DFT results

crystal	space group	method	conventional cell volume [Å³]	number of atoms in the cell
Li2CdPd	Fm-3m	DFT (PBEsol)	234.3	16